{"formula": "CoNaPO4", "sg": "P21/c", "xc": "r²SCAN+U and HSE06", "strongest infrared line [cm-1]": 1031, "strongest infrared line's intensity [km/mol]": 956, "total infrared intensity [km/mol]": 3866, "highest polar longitudinal frequency [cm-1]": 1156}
{"formula": "RhCo3O6", "sg": "R3", "xc": "r²SCAN", "magnetic moment [μB per atom]": 0.0}